First-principles data

DFT-r2SCAN run on K3MnCr2Se6 (C2/m) finished: plasma frequency = 0.49 eV, RMS Fermi velocity = 1.00 ×10⁵ m/s, λ × ρ0 = 220 ×10⁻¹⁶ Ω m², minimum plasma frequency = 0.43 eV, Drude plasma energy (maximum over directions) = 0.58 eV, resistivity scaling figure of merit ρλ for the best axis = 178 ×10⁻¹⁶ Ω m²
DFT-r2SCAN run on Sc5Au2Sb (I4/mcm) finished: plasma frequency = 1.92 eV, RMS Fermi velocity = 1.84 ×10⁵ m/s, λ × ρ0 = 27.7 ×10⁻¹⁶ Ω m², minimum plasma frequency = 1.61 eV, Drude plasma energy (maximum over directions) = 2.43 eV, resistivity scaling figure of merit ρλ for the best axis = 19.7 ×10⁻¹⁶ Ω m²
DFT-r2SCAN run on Mg3In3Sn2 (#47) finished: plasma frequency = 7.81 eV, RMS Fermi velocity = 11.9 ×10⁵ m/s, λ × ρ0 = 10.2 ×10⁻¹⁶ Ω m², minimum plasma frequency = 6.85 eV, Drude plasma energy (maximum over directions) = 8.25 eV, resistivity scaling figure of merit ρλ for the best axis = 9.39 ×10⁻¹⁶ Ω m²
DFT-r2SCAN run on HfRh6Ga5 (Cmmm) finished: plasma frequency = 3.86 eV, RMS Fermi velocity = 5.54 ×10⁵ m/s, λ × ρ0 = 18.9 ×10⁻¹⁶ Ω m², minimum plasma frequency = 2.92 eV, Drude plasma energy (maximum over directions) = 5.04 eV, resistivity scaling figure of merit ρλ for the best axis = 10.7 ×10⁻¹⁶ Ω m²
r²SCAN+rVV10 run on La3SbTe2 (#71) finished: plasma frequency = 4.19 eV, RMS Fermi velocity = 6.57 ×10⁵ m/s, λ × ρ0 = 18.9 ×10⁻¹⁶ Ω m², minimum plasma frequency = 4.02 eV, Drude plasma energy (maximum over directions) = 4.43 eV, resistivity scaling figure of merit ρλ for the best axis = 17.4 ×10⁻¹⁶ Ω m²
DFT-r2SCAN run on Sc4AsSe4 (I4/m) finished: plasma frequency = 2.82 eV, RMS Fermi velocity = 4.76 ×10⁵ m/s, λ × ρ0 = 30.2 ×10⁻¹⁶ Ω m², minimum plasma frequency = 2.78 eV, Drude plasma energy (maximum over directions) = 2.89 eV, resistivity scaling figure of merit ρλ for the best axis = 29.3 ×10⁻¹⁶ Ω m²
DFT-r2SCAN run on La2NiS (Cmcm) finished: plasma frequency = 3.09 eV, RMS Fermi velocity = 3.50 ×10⁵ m/s, λ × ρ0 = 19.2 ×10⁻¹⁶ Ω m², minimum plasma frequency = 1.73 eV, Drude plasma energy (maximum over directions) = 3.79 eV, resistivity scaling figure of merit ρλ for the best axis = 13.0 ×10⁻¹⁶ Ω m²
r²SCAN+rVV10 run on Y6AuTe3S2 (#12) finished: plasma frequency = 2.35 eV, RMS Fermi velocity = 3.73 ×10⁵ m/s, λ × ρ0 = 35.1 ×10⁻¹⁶ Ω m², minimum plasma frequency = 2.33 eV, Drude plasma energy (maximum over directions) = 2.36 eV, resistivity scaling figure of merit ρλ for the best axis = 34.7 ×10⁻¹⁶ Ω m²
DFT-r2SCAN run on PtPb4 (#125) finished: plasma frequency = 4.73 eV, RMS Fermi velocity = 6.79 ×10⁵ m/s, λ × ρ0 = 16.4 ×10⁻¹⁶ Ω m², minimum plasma frequency = 4.62 eV, Drude plasma energy (maximum over directions) = 4.94 eV, resistivity scaling figure of merit ρλ for the best axis = 15.1 ×10⁻¹⁶ Ω m²
DFT-r2SCAN run on LaCoPO (P4/nmm) finished: plasma frequency = 3.38 eV, RMS Fermi velocity = 5.67 ×10⁵ m/s, λ × ρ0 = 24.5 ×10⁻¹⁶ Ω m², minimum plasma frequency = 0.46 eV, Drude plasma energy (maximum over directions) = 4.12 eV, resistivity scaling figure of merit ρλ for the best axis = 16.5 ×10⁻¹⁶ Ω m²
DFT-r2SCAN run on Ti3Pt2Ga3 (#189) finished: plasma frequency = 3.18 eV, RMS Fermi velocity = 4.03 ×10⁵ m/s, λ × ρ0 = 22.0 ×10⁻¹⁶ Ω m², minimum plasma frequency = 3.04 eV, Drude plasma energy (maximum over directions) = 3.43 eV, resistivity scaling figure of merit ρλ for the best axis = 19.5 ×10⁻¹⁶ Ω m²
DFT-r2SCAN run on Y2ScMg6 (#191) finished: plasma frequency = 4.13 eV, RMS Fermi velocity = 4.36 ×10⁵ m/s, λ × ρ0 = 14.0 ×10⁻¹⁶ Ω m², minimum plasma frequency = 3.58 eV, Drude plasma energy (maximum over directions) = 5.07 eV, resistivity scaling figure of merit ρλ for the best axis = 8.97 ×10⁻¹⁶ Ω m²
DFT-r2SCAN run on Sr3Pa2ZrN6 (#12) finished: plasma frequency = 2.65 eV, RMS Fermi velocity = 2.77 ×10⁵ m/s, λ × ρ0 = 21.8 ×10⁻¹⁶ Ω m², minimum plasma frequency = 2.23 eV, Drude plasma energy (maximum over directions) = 3.26 eV, resistivity scaling figure of merit ρλ for the best axis = 16.0 ×10⁻¹⁶ Ω m²
DFT-r2SCAN run on CaPd6As4 (P-6m2) finished: plasma frequency = 3.41 eV, RMS Fermi velocity = 3.87 ×10⁵ m/s, λ × ρ0 = 17.5 ×10⁻¹⁶ Ω m², minimum plasma frequency = 3.04 eV, Drude plasma energy (maximum over directions) = 4.06 eV, resistivity scaling figure of merit ρλ for the best axis = 13.3 ×10⁻¹⁶ Ω m²
DFT-r2SCAN run on V2W3Mo3 (#71) finished: plasma frequency = 6.29 eV, RMS Fermi velocity = 6.96 ×10⁵ m/s, λ × ρ0 = 9.63 ×10⁻¹⁶ Ω m², minimum plasma frequency = 5.56 eV, Drude plasma energy (maximum over directions) = 6.64 eV, resistivity scaling figure of merit ρλ for the best axis = 8.59 ×10⁻¹⁶ Ω m²
DFT-r2SCAN run on Rh2SnSi (#59) finished: plasma frequency = 5.42 eV, RMS Fermi velocity = 8.01 ×10⁵ m/s, λ × ρ0 = 14.0 ×10⁻¹⁶ Ω m², minimum plasma frequency = 4.10 eV, Drude plasma energy (maximum over directions) = 6.20 eV, resistivity scaling figure of merit ρλ for the best axis = 11.1 ×10⁻¹⁶ Ω m²